DFT results

1. Pt2Y (space group Fd-3m): PET-MAD-S 1.6 (machine-learned potential) cell volume V (24 atoms) 445.7 Å³, volume per atom 18.57 Å³
2. silicon carbide (space group P6_3/mmc): MACE-MPA-0 (machine-learned potential) cell volume (4 atoms) 36.25 Å³, volume per atom 9.062 Å³
3. SrSbO3 (space group C2/m): HSE06 unit cell volume (Z = 4) 286.0 Å³
4. Rh6ScGeP3 (space group P-6): r²SCAN unit cell volume 158.2 Å³, number of formula units Z 1
5. Hf5Cd4Al (space group P4/mmm): r²SCAN unit cell volume (10 atoms) 203.0 Å³
6. GaV2Ta2Ge (space group C2/m): HSE06 volume of the unit cell 180.0 Å³, number of formula units Z 2, volume per atom 15.00 Å³
7. berthierite (FeSb2S4) (space group Pnma): LAK volume of the conventional unit cell 683.5 Å³, number of atoms in the cell 28
8. ZrSc2CoO6 (space group Pcca): r²SCAN+U volume of the unit cell (Z = 8) 952.8 Å³
9. LiAl(CN2)2 (space group C2/m): LDA volume of the conventional unit cell 148.6 Å³, number of atoms in the cell 16
10. As2Sb2SeTe5 (space group Pm): PBE unit cell volume 311.2 Å³, number of atoms in the cell 10, volume per atom 31.12 Å³
11. rubidium germanium iodide (space group Pnma): r²SCAN+rVV10 unit cell volume 760.0 Å³, number of atoms in the cell 20, volume per atom 38.00 Å³
12. NiRu2Co (space group P4/mmm): PBEsol volume of the conventional unit cell (4 atoms) 47.40 Å³